formula  symmetry  functional  result
monoclinic SSb2Se3  No. 8  HSE06+D3  unit-cell volume 644.3 Å³; number of formula units Z 4
orthorhombic LiS2Sb  No. 62  rVV10  unit-cell volume (Z = 4) 364.9 Å³
hexagonal PPbRb  No. 186  HSE06  unit-cell volume (Z = 2) 201.1 Å³
MoTiS2Se2  P3m1  PBE+D3(BJ)  unit-cell volume (Z = 1) 114.0 Å³; volume per atom 19.00 Å³
monoclinic BrOSr  No. 12  HSE06+D3  unit-cell volume (12 atoms) 302.6 Å³
triclinic Ga2N5PSi2Sr2  No. 1  MACE-MPA-0+D3(BJ) (machine-learned potential)  unit-cell volume 168.8 Å³; number of atoms in the cell 12; volume per atom 14.07 Å³
rhombohedral AlIn2N7Sc4  No. 160  PET-MAD-S 1.6+D3(BJ) (machine-learned potential)  unit-cell volume (hexagonal axes) 465.1 Å³; number of atoms in the cell 42; volume per atom 11.07 Å³
rhombohedral LaNaO2  No. 166  PET-OMAD-S (machine-learned potential)  unit-cell volume (hexagonal axes) 237.7 Å³; number of atoms in the cell 12
tetragonal ordered K0.75Rb0.25MgBi  No. 107  PET-MAD-S 1.6 (machine-learned potential)  unit-cell volume 817.6 Å³; number of atoms in the cell 24; volume per atom 34.07 Å³
orthorhombic PrPt  No. 62  PBE+D3  unit-cell volume 192.5 Å³; number of atoms in the cell 8
Na2PdBr3Cl  Amm2  PBEsol  unit-cell volume (14 atoms) 370.2 Å³; volume per atom 26.44 Å³
rhombohedral MgGeN2 (magnesium germanium nitride)  No. 166  r2SCAN  unit-cell volume (hexagonal axes, Z = 3) 112.8 Å³; volume per atom 9.400 Å³
Cd3Mg4O7  Imm2  SevenNet-0 (machine-learned potential)  unit-cell volume 396.9 Å³; number of formula units Z 2
LiMgNb3O9  Cc  r2SCAN  unit-cell volume 650.2 Å³; number of atoms in the cell 56
Ba2AgIrO6  Fm-3m  r2SCAN  unit-cell volume 576.0 Å³; number of atoms in the cell 40
orthorhombic CuMnP  No. 70  r2SCAN+rVV10  unit-cell volume (48 atoms) 687.4 Å³; volume per atom 14.32 Å³
rhombohedral CGeHf2  No. 160  PBEsol  unit-cell volume (hexagonal axes, 12 atoms) 186.5 Å³; volume per atom 15.54 Å³
trigonal As2In6N3P  No. 157  r2SCAN  unit-cell volume (Z = 1) 253.3 Å³
zincblende boron nitride  -  r2SCAN+rVV10  unit-cell volume 46.96 Å³; number of atoms in the cell 8
hexagonal Al2LaRh3  No. 191  r2SCAN+SOC  unit-cell volume (Z = 1) 104.5 Å³; volume per atom 17.42 Å³
4H-silicon carbide  No. 186  EDIP (force field)  unit-cell volume (8 atoms) 83.02 Å³
Sr2MgOsO6  I4/m  HSE06  unit-cell volume 243.8 Å³; number of formula units Z 2; volume per atom 12.19 Å³
orthorhombic AlIn2N3  No. 44  PBEsol  unit-cell volume 163.3 Å³; number of formula units Z 2
hexagonal CsS2Sc  No. 194  r2SCAN+D3(BJ)-ATM  unit-cell volume (8 atoms) 204.3 Å³; volume per atom 25.53 Å³